Simulation summary

delafossite YCuO₂ (R3̄m, rhombohedral), Mg at the Y position, in the growth that favours it most
functional: r²SCAN with HSE06 band edges
remark: further charges may be stable
midgap formation energy: 0.15 eV

Ti₄VGa₃ (I4/mmm, tetragonal)
functional: r²SCAN
ΔHf: -0.44 eV atom⁻¹